r2SCAN+rVV10 run on rhombohedral bismuth(III) selenide finished: net moment per formula unit = 0.00 μB
r2SCAN+U run on monoclinic La₂NiIrO₆ (space group P2₁/c) finished: total magnetic moment per formula unit = 1.0 μB
r²SCAN run on tetragonal AgZn₂F₆ (space group P4₂/mnm) finished: total spin moment per formula unit = 0.00 μB
DFT-LDA run on hexagonal manganese selenide (space group P6₃/mmc) (remark: not the ground state) finished: magnetic moment = 3.54 μB per formula unit
r²SCAN run on trigonal CuAgC (space group P3) finished: net moment = 0.00 μB/formula unit
GGA-PBEsol run on rhombohedral HoCsS₂ (space group R3̄m) (remark: not the ground state) finished: net moment = 4.0 μB/formula unit
r2SCAN+rVV10 run on tetragonal Th₂IrH₃O₂ (space group I4mm) finished: total spin moment = 0.00 μB per formula unit
HISS run on orthorhombic MgCuZn₃O₅ (space group Imm2) (remark: another spin order may be lower) finished: magnetic moment per formula unit = 1.0 μB
r2SCAN+U run on monoclinic RaThTi₂O₆ (space group P2₁) finished: net magnetic moment = 2.0 μB/formula unit
r2SCANh run on monoclinic SrTiF₅ (space group C2/c) (remark: other calculations of this phase find no net moment) finished: M_tot = 1.00 μB per formula unit
r²SCAN run on orthorhombic Na₂TiCl₄ (space group Pbam) (remark: the magnetic order is undecided) finished: magnetic moment per formula unit = 2.00 μB
GGA-PBE run on C15 YNi₂ finished: magnetic moment = 0.00 μB/formula unit